Computed values

formula & space group & case & functional & remark & result \\
\hline
CsHgCrBr6 & P312 & - & DFT-HSE06 & - & calculated min. direct gap 3.07 eV; bandgap calculated with spin–orbit coupling (SOC) 2.93 eV \\
La3Gd5O12 & I212121 & - & DFT-HSE06 & - & calculated min. direct gap 5.22 eV \\
K$_2$LiPO$_4$ & C2/m, #12 & - & DFT-r2SCAN & - & calculated min. direct gap 5.73 eV \\
Eu$_3$O(OH)$_4$ & P$\bar{3}$m1, #164 & - & DFT-HSE06 & - & calculated min. direct gap 1.16 eV \\
BaTb$_2$NiO$_5$ & Immm, #71 & - & r2SCAN+U & 4f levels left out & calculated min. direct gap 2.91 eV \\
NaNpWO$_4$(SO$_4$) & C2, #5 & - & DFT-HSE06 & - & calculated min. direct gap 3.12 eV \\
ZnGaAlSiAs$_4$ & P$\bar{4}$2$_1$m, #113 & - & DFT-HSE06 & - & calculated min. direct gap 1.90 eV; bandgap calculated with spin–orbit coupling (SOC) 1.82 eV; volumetric mass density 4.56 g/cm^3; energy relative to the most stable decomposition products 3 meV atom⁻¹ \\
Fr$_2$PaF$_6$ & P$\bar{3}$m1, #164 & - & DFT-r2SCAN & - & calculated min. direct gap 1.77 eV; bandgap calculated with spin–orbit coupling (SOC) 1.53 eV \\
NiAu2F8 & C2 & - & DFT-HSE06 & - & calculated min. direct gap 3.99 eV; bandgap calculated with spin–orbit coupling (SOC) 3.72 eV \\
KCu2Cl4F & P-1 & - & DFT-r2SCAN & - & calculated min. direct gap 1.31 eV \\
barium hydride iodide (BaHI) & P4/nmm, #129 & - & DFT-HSE06 & - & calculated min. direct gap 3.58 eV; bandgap calculated with spin–orbit coupling (SOC) 3.46 eV \\
orthorhombic dicalcium germanide & - & structure relaxed at the r²SCAN level & G0W0@r2SCAN & - & calculated min. direct gap 0.95 eV \\
Na$_2$SiN$_2$ & Ibam, #72 & - & DFT-HSE06 & - & calculated min. direct gap 3.91 eV; bandgap calculated with spin–orbit coupling (SOC) 3.58 eV \\
cobalt oxyhydroxide (CoO(OH)) & R3m, #160 & - & DFT-HSE06 & - & calculated min. direct gap 4.24 eV \\
KHoO$_2$ & R$\bar{3}$m, #166 & - & DFT-HSE06 & 4f levels left out & calculated min. direct gap 5.79 eV \\
chromium sulfide chloride (CrSCl) & I4$_1$/a, #88 & - & DFT-HSE06 & - & calculated min. direct gap 1.86 eV \\
ZnScInTe$_3$ & Pnma, #62 & - & DFT-HSE06 & - & calculated min. direct gap 1.33 eV; bandgap calculated with spin–orbit coupling (SOC) 1.00 eV; calculated minimum vertical band gap in the presence of SOC 1.23 eV \\
KAgSe & P6$_3$/mmc, #194 & - & DFT-HSE06 & - & calculated min. direct gap 1.13 eV; bandgap calculated with spin–orbit coupling (SOC) 1.10 eV \\
MgCd3Se4 & P-43m & - & DFT-HSE06 & - & calculated min. direct gap 2.00 eV \\
SrLaTa$_2$O$_3$N$_3$ & R32, #155 & - & DFT-HSE06 & - & calculated min. direct gap 2.51 eV; bandgap calculated with spin–orbit coupling (SOC) 2.29 eV; volumetric mass density 8.61 g/cm^3; energy relative to the most stable decomposition products 14 meV atom⁻¹ \\
Sr$_5$VSb$_4$ & R3, #146 & - & DFT-r2SCAN & - & calculated min. direct gap 0.52 eV \\
Cs$_2$TiBr$_4$F$_2$ & C2/m, #12 & - & r2SCAN+rVV10 & - & calculated min. direct gap 1.96 eV \\
zirconium(IV) carbonate (Zr(CO$_3$)$_2$) & Pbcn, #60 & - & r2SCAN+rVV10 & - & calculated min. direct gap 4.31 eV \\
Ag$_4$ZnS$_3$ & P1, #1 & - & r2SCAN+rVV10 & - & calculated min. direct gap 0.82 eV \\